First-principles data

PET-OMat-S (machine-learned potential) gives RbCaSbCl6 (P312) a cell volume V of 318.6 Å³ and a number of formula units Z of 1.